Computed values

formula	space group	functional	result	measured
Hf2GaTe	Cmcm	r2SCAN+rVV10	reflectance at 450 nm 38 %; reflectance at 550 nm 40 %; reflectance at 633 nm 42 %; reflectance at 650 nm 43 %	-
SrNi₂F₆	P3̄1m, #162	PBEsol	atomic volume 13.7 Å3/atom	-
CaMgAsO4F	C2/c	HSE06+BSE	E_B of the lowest-lying direct exciton 1.196 eV; real part of the complex refractive index at 589 nm with excitonic effects 1.756	refractive index = 1.66 (tilasite, single crystal, at 589 nm, single listed index)
La4As2TeSe	P2/m	r2SCAN+rVV10	imaginary part of the interband dielectric function at 0.5 eV 9.0; imaginary part of the interband dielectric function at 0.75 eV 4.2; imaginary part of the interband dielectric function at 1 eV 1.7; imaginary part of the interband dielectric function at 1.25 eV 0.82; imaginary part of the interband dielectric function at 1.5 eV 0.57; imaginary part of the interband dielectric function at 2 eV 1.4	-